Simulation summary

cubic Rb2CaMgBr6 in #225 by r²SCAN+rVV10 → mean Bader basin volume V_Bader of Rb 31.2 Å3, mean Bader basin volume V_Bader of Ca 13.0 Å3, mean Bader basin volume V_Bader of Mg 5.8 Å3, mean Bader basin volume V_Bader of Br 40.5 Å3
orthorhombic Y5IrGe2 in #62 by r2SCAN → mean Bader basin volume V_Bader of Y 17.8 Å3, mean Bader basin volume V_Bader of Ir 38.6 Å3, mean Bader basin volume V_Bader of Ge 36.3 Å3
triclinic V2Si2O7 in #2 by r²SCAN+U → mean Bader basin volume V_Bader of V 8.7 Å3, mean Bader basin volume V_Bader of Si 2.7 Å3, mean Bader basin volume V_Bader of O 13.7 Å3
Zr5AuIn4 in P4/mmm by r2SCAN → mean Bader basin volume V_Bader of Zr 17.7 Å3, mean Bader basin volume V_Bader of Au 24.3 Å3, mean Bader basin volume V_Bader of In 25.4 Å3
cubic TiTaCrRh in #216 by r2SCAN → mean Bader basin volume V_Bader of Ti 9.6 Å3, mean Bader basin volume V_Bader of Ta 15.1 Å3, mean Bader basin volume V_Bader of Cr 13.9 Å3, mean Bader basin volume V_Bader of Rh 20.1 Å3
tetragonal Co3ZnAl2 in #123 by r2SCAN → mean Bader basin volume V_Bader of Co 15.8 Å3, mean Bader basin volume V_Bader of Zn 11.1 Å3, mean Bader basin volume V_Bader of Al 5.0 Å3
BaCu(PO4)Cl in P212121 by r²SCAN+U → mean Bader basin volume V_Bader of Ba 23.6 Å3, mean Bader basin volume V_Bader of Cu 10.8 Å3, mean Bader basin volume V_Bader of P 2.8 Å3, mean Bader basin volume V_Bader of O 14.6 Å3, mean Bader basin volume V_Bader of Cl 29.4 Å3
orthorhombic Pt7Ag3 in #38 by r2SCAN → mean Bader basin volume V_Bader of Pt 16.5 Å3, mean Bader basin volume V_Bader of Ag 14.0 Å3
tetragonal Tm5Ir3 in #130 by r2SCAN → mean Bader basin volume V_Bader of Tm 16.4 Å3, mean Bader basin volume V_Bader of Ir 31.9 Å3
trigonal AgGa2Al in #156 by r2SCAN → mean Bader basin volume V_Bader of Ag 18.7 Å3, mean Bader basin volume V_Bader of Ga 18.1 Å3, mean Bader basin volume V_Bader of Al 14.5 Å3
orthorhombic Y3Cu2Ga3 in #63 by r2SCAN → mean Bader basin volume V_Bader of Y 16.6 Å3, mean Bader basin volume V_Bader of Cu 19.4 Å3, mean Bader basin volume V_Bader of Ga 23.9 Å3
orthorhombic CaScO(BO3) in #62 by r2SCAN → mean Bader basin volume V_Bader of Ca 11.5 Å3, mean Bader basin volume V_Bader of Sc 8.6 Å3, mean Bader basin volume V_Bader of B 1.6 Å3, mean Bader basin volume V_Bader of O 14.8 Å3
monoclinic Na3CrV2Se6 in #12 by r2SCAN → mean Bader basin volume V_Bader of Na 9.3 Å3, mean Bader basin volume V_Bader of Cr 10.8 Å3, mean Bader basin volume V_Bader of V 10.9 Å3, mean Bader basin volume V_Bader of Se 31.7 Å3
orthorhombic YAuGa in #62 by r2SCAN → mean Bader basin volume V_Bader of Y 15.6 Å3, mean Bader basin volume V_Bader of Au 27.9 Å3, mean Bader basin volume V_Bader of Ga 18.2 Å3
hexagonal Ti6PdAs2 in #189 by r2SCAN → mean Bader basin volume V_Bader of Ti 12.3 Å3, mean Bader basin volume V_Bader of Pd 24.6 Å3, mean Bader basin volume V_Bader of As 23.9 Å3
hexagonal SrCa2Al6 in #191 by r2SCAN → mean Bader basin volume V_Bader of Sr 19.2 Å3, mean Bader basin volume V_Bader of Ca 15.0 Å3, mean Bader basin volume V_Bader of Al 28.1 Å3
monoclinic AgTeO4 in #15 by r2SCAN → mean Bader basin volume V_Bader of Ag 16.2 Å3, mean Bader basin volume V_Bader of Te 9.0 Å3, mean Bader basin volume V_Bader of O 13.2 Å3
monoclinic Sc2Ni2Si in #15 by r2SCAN → mean Bader basin volume V_Bader of Sc 11.1 Å3, mean Bader basin volume V_Bader of Ni 17.3 Å3, mean Bader basin volume V_Bader of Si 19.3 Å3
trigonal CsGdCr2O8 in #164 by r2SCAN → mean Bader basin volume V_Bader of Cs 36.1 Å3, mean Bader basin volume V_Bader of Gd 15.1 Å3, mean Bader basin volume V_Bader of Cr 7.4 Å3, mean Bader basin volume V_Bader of O 18.9 Å3
triclinic C17H12ClNO2 in #2 by r²SCAN+rVV10 → mean Bader basin volume V_Bader of C 10.0 Å3, mean Bader basin volume V_Bader of H 5.8 Å3, mean Bader basin volume V_Bader of O 15.7 Å3, mean Bader basin volume V_Bader of N 12.3 Å3, mean Bader basin volume V_Bader of Cl 31.0 Å3
Cs2ZrCl6 in Fm-3m by r²SCAN+rVV10 → mean Bader basin volume V_Bader of Cs 36.0 Å3, mean Bader basin volume V_Bader of Zr 11.5 Å3, mean Bader basin volume V_Bader of Cl 31.6 Å3
CsTlI2Br6 in P-1 by r²SCAN+rVV10 → mean Bader basin volume V_Bader of Cs 39.5 Å3, mean Bader basin volume V_Bader of Tl 20.4 Å3, mean Bader basin volume V_Bader of I 43.9 Å3, mean Bader basin volume V_Bader of Br 38.9 Å3
trigonal NaTlCaCl6 in #163 by r²SCAN+rVV10 → mean Bader basin volume V_Bader of Na 9.6 Å3, mean Bader basin volume V_Bader of Tl 17.5 Å3, mean Bader basin volume V_Bader of Ca 13.0 Å3, mean Bader basin volume V_Bader of Cl 33.1 Å3
hexagonal Hf9Mo4B in #194 by r2SCAN → mean Bader basin volume V_Bader of Hf 17.9 Å3, mean Bader basin volume V_Bader of Mo 21.9 Å3, mean Bader basin volume V_Bader of B 18.6 Å3